Calculated properties

Compound  Symmetry  Theory  Result
Ni2Pd6Au3  P-1  DFT (r2SCAN)  on-site magnetic moment m_Ni 1.16 μB
Mg$_2$MnO$_4$  P4$_1$22  r2SCAN+U  on-site magnetic moment m_Mn 2.62 μB
skutterudite SrCo$_4$Sb$_{12}$  -  DFT (r2SCAN)  on-site magnetic moment m_Sr 0.03 μB; on-site magnetic moment m_Co 0.59 μB
CuPdRh2O6  Cmmm  r2SCAN+U  on-site magnetic moment m_Cu 0.67 μB; on-site magnetic moment m_Pd 0.11 μB; on-site magnetic moment m_Rh 0.36 μB
MnPd$_{12}$Ag$_3$  P4/mmm  DFT (r2SCAN)  on-site magnetic moment m_Mn 4.18 μB
MnF$_5$  Pnma  r2SCAN+U+rVV10  on-site magnetic moment m_Mn 1.81 μB
C$_{30}$H$_{26}$MnN$_4$O$_4$S$_2$  P$\bar{1}$  r2SCAN+rVV10  on-site magnetic moment m_Mn 4.15 μB
Ni$_2$Rh$_4$IrPt  P4/mmm  DFT (r2SCAN)  on-site magnetic moment m_Rh 0.41 μB; on-site magnetic moment m_Ir 0.32 μB; on-site magnetic moment m_Pt 0.26 μB
SrCr$_3$(BO$_3$)$_4$  R32  r2SCAN+U  on-site magnetic moment m_Cr 2.22 μB
Sr$_3$CaMn$_2$FeO$_{10}$  I4mm  r2SCAN+U  on-site magnetic moment m_Fe 3.44 μB
Ba$_6$IrAg  P$\bar{3}$1c  DFT (r2SCAN)  on-site magnetic moment m_Ir 0.05 μB
C$_6$H$_{20}$CuNiO$_{16}$  P$\bar{1}$  r2SCAN+U+rVV10  on-site magnetic moment m_Cu 0.71 μB; on-site magnetic moment m_Ni 1.74 μB
AmCl$_5$  P$\bar{1}$  r2SCAN+rVV10  on-site magnetic moment m_Am 5.79 μB
K$_3$Ag$_2$FeCl$_9$  C2/m  r2SCAN+U+rVV10  on-site magnetic moment m_Ag -0.16 μB; on-site magnetic moment m_Fe 3.97 μB
Ca$_2$LaNi$_9$  R$\bar{3}$m  DFT (r2SCAN)  on-site magnetic moment m_Ca -0.05 μB; on-site magnetic moment m_La -0.07 μB
VCoRhPt  Pmmm  DFT (r2SCAN)  on-site magnetic moment m_V -1.42 μB; on-site magnetic moment m_Co 1.90 μB; on-site magnetic moment m_Rh 0.46 μB; on-site magnetic moment m_Pt 0.13 μB
C$_8$H$_{20}$F$_6$N$_4$O$_6$PRh$_2$  P$\bar{1}$  r2SCAN+rVV10  on-site magnetic moment m_Rh 0.28 μB
NiRu$_2$  C2/c  DFT (r2SCAN)  on-site magnetic moment m_Ni 0.15 μB; on-site magnetic moment m_Ru 0.04 μB
Pb$_2$CdRuO$_6$  P2$_1$/c  DFT (r2SCAN)  on-site magnetic moment m_Ru 1.21 μB
RbK2CeI6  R3  r2SCAN+U  on-site magnetic moment m_Ce 1.03 μB
YbZn$_3$O$_4$  Cmmm  DFT (r2SCAN)  on-site magnetic moment m_Yb 0.32 μB
UI2F  R3m  r2SCAN+rVV10  on-site magnetic moment m_U 2.52 μB
Cs2LiAmBr6  Fm-3m  r2SCAN+rVV10  on-site magnetic moment m_Am 5.83 μB
C$_{16}$H$_{32}$CoN$_6$O$_{14}$  P$\bar{1}$  r2SCAN+rVV10  on-site magnetic moment m_Co 2.60 μB